Formula & Symmetry & Functional & Remark & Result \\
\hline
YTh2CN2 & P-3m1 & r2SCAN & - & cell volume V 103.3 Å³; number of atoms in the cell 6; volume per atom 17.22 Å³ \\
Hf2PdNiSi2 & R3m & HSE06 & - & cell volume V (hexagonal axes, Z = 3) 308.2 Å³ \\
NbVGe2Sb2 & P4mm & r2SCAN & - & cell volume V (Z = 1) 109.3 Å³ \\
Sc2ZnAl & P4/mmm & r²SCAN+D3(BJ)-ATM+SOC & - & cell volume V (4 atoms) 74.35 Å³ \\
ScTi16Fe15 & Fm-3m & r2SCAN & - & cell volume V 1770 Å³; number of atoms in the cell 128; volume per atom 13.83 Å³ \\
Sn2ZrS4Te2 & P-3m1 & rev-vdW-DF2 & - & cell volume V 231.2 Å³; number of formula units Z 1; volume per atom 25.69 Å³ \\
cubic perovskite potassium niobate & - & r²SCAN+D3 & - & cell volume V (Z = 1) 63.35 Å³ \\
In5GaSe5S & Cm & PET-OMat-S+D3(BJ) (machine-learned potential) & - & cell volume V (Z = 2) 673.7 Å³ \\
Li2FeP2S6 & P312 & PBE & - & cell volume V (Z = 1) 210.8 Å³; volume per atom 19.16 Å³ \\
NbIrCuAl & F-43m & PET-OMat-S (machine-learned potential) & - & cell volume V 238.6 Å³; number of formula units Z 4 \\
Cu2Ga2Te3S & Cm & r²SCAN+rVV10 & - & cell volume V (16 atoms) 395.2 Å³ \\
NaFeHfS3 & P-1 & r2SCAN & - & cell volume V (Z = 4) 479.3 Å³ \\
D019 Ti3In & P63/mmc & rSCAN & - & cell volume V (Z = 2) 143.4 Å³ \\
Ag4SiGeSe6 & Cm & r2SCAN & - & cell volume V 605.5 Å³; number of atoms in the cell 24; volume per atom 25.23 Å³ \\
Y4SbTe3 & Pm-3m & r2SCAN & - & cell volume V 234.9 Å³; number of formula units Z 1 \\
anti-CdI2-type tantalum hemicarbide & - & RPBE & - & cell volume V 42.45 Å³; number of atoms in the cell 3; volume per atom 14.15 Å³ \\
HfCrFe & Imma & r2SCAN & - & cell volume V (12 atoms) 180.0 Å³ \\
NpHfN2Te & P21/m & r2SCAN & - & cell volume V (Z = 2) 195.3 Å³ \\
copper(I) iodide & P3m1 & PBE+D3(BJ) & - & cell volume V (Z = 6) 309.1 Å³ \\
BaIn4Te7 & Pmn21 & r²SCAN+rVV10 & - & cell volume V (Z = 2) 891.8 Å³ \\
Na3GaTe4 & I-42m & PET-OMat-S (machine-learned potential) & doubtful: it relaxed to a cell whose proportions differ from the given one's by over 8% & cell volume V 639.2 Å³; number of atoms in the cell 16 \\
CaTi2Rh3 & P4/mmm & r2SCAN & - & cell volume V 99.30 Å³; number of formula units Z 1 \\
Li3Zn3Ti6O16 & P21 & HSE06 & - & cell volume V (56 atoms) 589.1 Å³ \\
BaAg6In6 & Immm & r2SCAN & - & cell volume V (Z = 2) 572.5 Å³ \\
Mo4PtB4 & P2221 & PBE & - & cell volume V 198.7 Å³; number of formula units Z 2 \\
CsSr4 & R-3m & r2SCAN & - & cell volume V (hexagonal axes, Z = 3) 946.1 Å³ \\
rhodium trifluoride & C2/c & r2SCAN & - & cell volume V 425.9 Å³; number of atoms in the cell 32 \\
Ag4PtSe3 & R-3 & r²SCAN+rVV10 & - & cell volume V (hexagonal axes, Z = 24) 3805 Å³ \\
GeSiO4 & Cmmm & r2SCAN & - & cell volume V 102.3 Å³; number of formula units Z 2 \\
TaTi2VO8 & Cm & r2SCAN & - & cell volume V 297.5 Å³; number of formula units Z 2; volume per atom 12.40 Å³ \\
PmP2O6Br & I4/mmm & r²SCAN+rVV10 & - & cell volume V (Z = 4) 923.2 Å³ \\
PtAlO2 & R-3m & r2SCAN & - & cell volume V (hexagonal axes) 124.4 Å³; number of atoms in the cell 12 \\